DFT results

compound	symmetry	system	theory	electronic heat capacity coefficient γ [mJ/(mol K²)]
ScNiSn	P63mc	-	PBEsol+DMFT	9.159
BaFe2SbAs	I4mm	-	PBEsol+DMFT	13.200
orthorhombic Ti2Co7	Fmmm	(001)-oriented surface, 11.6 Å film	PBEsol+DMFT	88.515
trigonal HfNb3CN3	P3m1	on the lattice of HfZr3CN3	PBEsol+DMFT	7.640
CoPt2Zn	P4mm	on the lattice of CoNi2Zn	PBEsol+DMFT	22.472
cubic Ni2Si	Fm-3m	-	PBEsol+DMFT	6.786
TiAl2	I41/amd	-	PBEsol+DMFT	2.520
MgCo3Al2	-	(110) film, about 8 Å thick, with Tl for the outermost Al	PBEsol+DMFT	48.498